LDA gives CuSb (P2₁/m, no. 11) a density of electronic states g(E) within roughly 0.2 eV on either side of the Fermi level of 0.419 states/eV per atom and an average Fermi velocity of 9.441 10⁵ m/s.
r2SCAN+rVV10 gives a (110)-oriented surface of zinc titanium nitride (Cm, no. 8) (remark: may be polar) a γ_surf of 1.55 J/m^2.
r2SCAN+rVV10 gives amorphous As24Sb7S69 (remark: a learned potential made the glass) a harmonic specific heat at 100 K of 0.288 J/(g K), a harmonic specific heat at 150 K of 0.367 J/(g K), a harmonic specific heat at 200 K of 0.415 J/(g K), a harmonic specific heat at 250 K of 0.444 J/(g K), a harmonic specific heat at 300 K of 0.462 J/(g K) and a harmonic specific heat at 400 K of 0.483 J/(g K).
LAK predicts that InAl4As4Sb (I-4m2) (+1.6% biaxial strain in the (001) plane) has an orientationally averaged effective hole mass (harmonic average) of 0.256 m0.